Computed values

Ni2PtCoSi5 (space group Imm2) was studied in vdW-DF-cx, where its density of states within about 0.2 eV of the Fermi level equals 0.391 states/eV per atom.

Al2Sr6O (space group Fm-3m) was studied in PBEsol, where its density of states within about 0.2 eV of the Fermi level equals 1.254 states/eV per atom, its shear modulus (Hill average) equals 10.73 GPa, its Young's modulus (Hill average) equals 28.68 GPa, its elastic constant C11 equals 33.74 GPa, its elastic constant C12 equals 27.03 GPa and its elastic constant C44 equals 22.13 GPa.

Within vdW-DF3-opt1, the (11-20) surface of YTaN2 (space group P63/mmc) (7.9 Å film) is found to have a density of states within about 0.2 eV of the Fermi level of 0.387 states/eV per atom.

Within HSE06, Nb3Ru4Mo (space group P4/mmm) is found to have a density of states within about 0.2 eV of the Fermi level of 0.915 states/eV per atom.

Within optB86b-vdW, Cd4SnS4Te (space group R3m) is found to have a density of states within about 0.2 eV of the Fermi level of 0.137 states/eV per atom.

MnTi4 (space group I4/m) was studied in vdW-DF-C09, where its density of states within about 0.2 eV of the Fermi level equals 1.204 states/eV per atom.

LiCuPdLa (space group R3m) (shear strain of +3.6% between the [11-20] and [1-100] directions) was studied in vdW-DF-cx, where its density of states within about 0.2 eV of the Fermi level equals 0.496 states/eV per atom and its mean Fermi velocity equals 4.337 10⁵ m/s.

Within mBEEF, zirconium disilicide (ZrSi2) (space group P6/mmm) is found to have a density of states within about 0.2 eV of the Fermi level of 0.501 states/eV per atom, a mean Fermi velocity of 7.587 10⁵ m/s and an energy relative to the Cmcm structure of 373.3 meV/atom.

Within vdW-DF2, Mo2NiRh (space group Pmm2) (on the lattice of Mo2IrRh) is found to have a density of states within about 0.2 eV of the Fermi level of 0.844 states/eV per atom and a mean Fermi velocity of 3.788 10⁵ m/s.

Sc3CuGaAl2Ge2 (space group Amm2) was studied in r²SCAN, where its density of states within about 0.2 eV of the Fermi level equals 0.468 states/eV per atom.

A thin (101)-oriented layer of PdNb (approximately 9 Å thick, {111} in cubic notation, with tantalum replacing the outermost niobium) was studied in SCAN+rVV10, where its density of states within about 0.2 eV of the Fermi level equals 0.868 states/eV per atom.

AlZnTa2 (space group Amm2) ((001) in-plane biaxial strain of +1%) was studied in BEEF-vdW, where its density of states within about 0.2 eV of the Fermi level equals 0.493 states/eV per atom, its mean Fermi velocity equals 3.723 10⁵ m/s, its energy relative to the unstrained cell equals 3.147 meV/atom and its mean in-plane stress, positive in tension equals 3.117 GPa.